DFT results

## CrAs4 (C2/c)
DFT (r2SCAN) results
bare plasma frequency ωpl: 2.21 eV
Fermi-surface rms average of vF: 3.20 ×10⁵ m/s
bulk resistivity × electron mean free path: 35.0 ×10⁻¹⁶ Ω m²
minimum plasma frequency: 1.80 eV
max. plasma freq.: 2.41 eV
resistivity–mean free path product along the best axis: 30.2 ×10⁻¹⁶ Ω m²

## Au13Pd3 (Amm2)
DFT (r2SCAN) results
bare plasma frequency ωpl: 6.71 eV
Fermi-surface rms average of vF: 9.96 ×10⁵ m/s
bulk resistivity × electron mean free path: 11.5 ×10⁻¹⁶ Ω m²
minimum plasma frequency: 6.47 eV
max. plasma freq.: 6.98 eV
resistivity–mean free path product along the best axis: 10.9 ×10⁻¹⁶ Ω m²

## PtMoTa6 (I4/mmm)
DFT (r2SCAN) results
elastic stiffness C11: 364 GPa
elastic stiffness C12: 164 GPa
elastic stiffness C13: 179 GPa
elastic stiffness C33: 302 GPa
elastic stiffness C44: 114 GPa
elastic stiffness C66: 73.8 GPa

## NaCaCrCl6 (P-31c)
r2SCAN+U+rVV10 results
mean atomic volume: 24.2 Å³/atom

## CaF2 (111)–Co (0001) interface
r2SCAN+rVV10 results
interface spacing: 2.37 Å

## Ba4FeTi2O10 (Cmce), at 600 K
r2SCAN+U results
frequency at 50% cumulative lattice thermal conductivity for 100 nm grains: 61 cm^-1
frequency at 90% cumulative lattice thermal conductivity for 100 nm grains: 446 cm^-1

## Cu6ScY (P4/mmm), at the lattice parameters of YScZn6
revTPSS results
density of states within about 0.2 eV of the Fermi energy: 0.631 states/eV per atom

## Au2Se3 (C2/c)
r2SCAN+rVV10 results
density-of-states mass of conduction electrons: 1.3 mₑ
Nc at room temperature: 3.8e+19 cm⁻³
spacing of the two lowest CBs: 0.18 eV
hole mass: 1.0 mₑ
mh* (DOS): 2.4 mₑ
valence-band effective DOS at room temperature: 9.4e+19 cm⁻³